First-principles data

With r2SCAN meta-GGA, we obtain for AlLa2MgO6 in R-3 a ΔH_f of -3.26 eV atom⁻¹.
Calculations on Al2CV6 in Immm with r2SCAN meta-GGA yield a ΔH_f of -0.31 eV atom⁻¹.
With r2SCAN meta-GGA, we obtain for Al3N4Y in Cm a ΔH_f of -1.44 eV atom⁻¹.
With r2SCAN meta-GGA, we obtain for CaMn4Ga8 in I4/mmm a ΔH_f of -0.26 eV atom⁻¹.
With r2SCAN+rVV10, we obtain for Br6Pb2Pd in P2_1/c a ΔH_f of -0.84 eV atom⁻¹.
Calculations on pyrite CuTe2 with DFT-LDA yield a ΔH_f of -0.01 eV atom⁻¹.
Calculations on Au2CaGa4 in Pnma with r2SCAN meta-GGA yield a ΔH_f of -0.46 eV atom⁻¹.
Calculations on AuLaSb2 in P4/nmm with r2SCAN+rVV10 yield a ΔH_f of -0.87 eV atom⁻¹.
Calculations on RuLiZn2 in P4/mmm with HSE06 hybrid DFT yield a ΔH_f of -0.21 eV atom⁻¹.
With r2SCAN meta-GGA, we obtain for Li2S6Sn3Zr in C2/m a ΔH_f of -1.02 eV atom⁻¹.
Calculations on N6Sr7Zr in Pbcn with r2SCAN meta-GGA yield a ΔH_f of -0.94 eV atom⁻¹.
Calculations on HgP8Rb16Zn4 in R-3m with HSE06 hybrid DFT yield a ΔH_f of -0.38 eV atom⁻¹.
With PET-OMat-S+D3(BJ) (machine-learned potential), we obtain for Li2S3ScSeY in Pm a ΔH_f of -1.90 eV atom⁻¹.
Calculations on Cl5La2 in P2_1/m with r2SCAN+rVV10 yield a ΔH_f of -2.73 eV atom⁻¹.
With r2SCAN+D3(BJ), we obtain for AtI3N4Zr4 in Fmm2 a ΔH_f of -1.78 eV atom⁻¹.
With HSE06+D3(BJ), we obtain for OF2 in P42/mnm (remark: doubtful: it includes the strain energy of another functional's geometry) a ΔH_f of 0.93 eV atom⁻¹.
With r2SCAN meta-GGA, we obtain for HfAuAg in I4mm a ΔH_f of -0.31 eV atom⁻¹.
With r2SCAN meta-GGA, we obtain for CrRh2Ru in Pmm2 a ΔH_f of -0.09 eV atom⁻¹.
Calculations on LiMgSb in P6_3mc with PET-OMat-S+D3(BJ) (machine-learned potential) yield a ΔH_f of -0.48 eV atom⁻¹.
With r2SCAN+rVV10, we obtain for Au3GaSe4Zn in P2_1 a ΔH_f of -0.34 eV atom⁻¹.
With SevenNet-l3i5 (machine-learned potential), we obtain for AlNbZr in P6_3/mmc a ΔH_f of -0.27 eV atom⁻¹.
With HSE06 hybrid DFT, we obtain for AlCe2LiO16V4 in C2/m a ΔH_f of -2.71 eV atom⁻¹.
Calculations on I8In2Mn3 in C2/m with r2SCAN+U+rVV10 yield a ΔH_f of -0.68 eV atom⁻¹.
With r2SCANh, we obtain for ordered Mg0.2Zn0.8O in P3m1 a ΔH_f of -1.91 eV atom⁻¹.